Within r2SCAN+rVV10 with HSE06 band edges, the cubic BeTe(110)/cubic Si(100) heterojunction, fit 4 is found to have a valence-band edge of BeTe above that of Si of -0.572 eV and a conduction-band edge of BeTe above that of Si of 0.696 eV.
Pnma CaSc2O4(001) on F-43m BP(110) was studied in r2SCAN+rVV10 with HSE06 band edges, where its valence-band edge of CaSc2O4 above that of BP equals -3.91 eV and its conduction-band edge of CaSc2O4 above that of BP equals -0.663 eV.
Within r2SCAN+rVV10 with HSE06 band edges, the orthorhombic Sr2Ta2O7(010)/cubic Ge(110) heterojunction, fit 2 is found to have a valence-band edge of Sr2Ta2O7 above that of Ge of -4.23 eV and a conduction-band edge of Sr2Ta2O7 above that of Ge of -0.543 eV.
P63/mmc K3Bi(10-10) on Fm-3m Cs2ZrCl6(111) was studied in r2SCAN+rVV10 with HSE06 band edges, where its valence-band edge of K3Bi above that of Cs2ZrCl6 equals 4.43 eV and its conduction-band edge of K3Bi above that of Cs2ZrCl6 equals -0.324 eV.
Within r2SCAN+rVV10 with HSE06 band edges, the tetragonal BaO2(110)/orthorhombic AlInN2(110) [wurtzite (10-10)] heterojunction is found to have a valence-band edge of BaO2 above that of AlInN2 of -0.659 eV and a conduction-band edge of BaO2 above that of AlInN2 of 0.683 eV.
the cubic GaN(111)A/cubic BP(111)B heterojunction, fit 3 was studied in r2SCAN+rVV10 (remark: not checked against measurements), where its valence-band edge of GaN above that of BP equals -1.51 eV and its conduction-band edge of GaN above that of BP equals -0.74 eV.
the orthorhombic BaMgF4(010)/rhombohedral MoS2(0001) heterojunction was studied in r2SCAN+rVV10 with HSE06 band edges, where its valence-band edge of BaMgF4 above that of MoS2 equals -4.25 eV and its conduction-band edge of BaMgF4 above that of MoS2 equals 3.80 eV.
the hexagonal MoSe2(0001)/hexagonal BN(0001) heterojunction was studied in r2SCAN+rVV10 with HSE06 band edges, where its valence-band edge of MoSe2 above that of BN equals 1.43 eV and its conduction-band edge of MoSe2 above that of BN equals -2.69 eV.
the tetragonal MgGeAs2(100)/tetragonal MgGeP2(001) heterojunction, fit 4 was studied in r2SCAN+rVV10 (remark: not checked against measurements), where its valence-band edge of MgGeAs2 above that of MgGeP2 equals 0.24 eV and its conduction-band edge of MgGeAs2 above that of MgGeP2 equals -0.23 eV.
Within r2SCAN+rVV10 with HSE06 band edges, the tetragonal CuPN2(101)/cubic ZnSe2(100) heterojunction is found to have a valence-band edge of CuPN2 above that of ZnSe2 of -1.05 eV and a conduction-band edge of CuPN2 above that of ZnSe2 of 0.58 eV.
the cubic CuCl(110)/tetragonal CuAlS2(110) heterojunction was studied in r2SCAN+rVV10 (remark: this method missed its lab check), where its valence-band edge of CuCl above that of CuAlS2 equals 0.29 eV and its conduction-band edge of CuCl above that of CuAlS2 equals -1.06 eV.
the tetragonal CuAlSe2(110)/cubic SiGe(110) heterojunction was studied in r2SCAN+rVV10 with dielectric-dependent hybrid r2SCAN band edges (remark: not checked against measurements), where its valence-band edge of CuAlSe2 above that of SiGe equals -1.21 eV.
the tetragonal CuGaTe2(103)/tetragonal AgInSe2(103) heterojunction, fit 2 was studied in r2SCAN+rVV10 (remark: not checked against measurements), where its valence-band edge of CuGaTe2 above that of AgInSe2 equals 0.77 eV and its conduction-band edge of CuGaTe2 above that of AgInSe2 equals 1.04 eV.
I-43d Bi4Si3O12(100) on 4H SiC(11-20) was studied in r2SCAN+rVV10 with HSE06 band edges, where its valence-band edge of Bi4Si3O12 above that of SiC equals -1.81 eV.
Within r2SCAN+rVV10 with HSE06 band edges, the tetragonal AgAlTe2(110)/tetragonal CuInTe2(110) heterojunction, fit 3 (remark: this method missed its lab check) is found to have a valence-band edge of AgAlTe2 above that of CuInTe2 of -0.45 eV and a conduction-band edge of AgAlTe2 above that of CuInTe2 of 0.68 eV.
the tetragonal AgAlTe2(101)/orthorhombic GeSe(001) heterojunction was studied in r2SCAN+rVV10 with HSE06 band edges, where its valence-band edge of AgAlTe2 above that of GeSe equals -0.368 eV and its conduction-band edge of AgAlTe2 above that of GeSe equals 0.262 eV.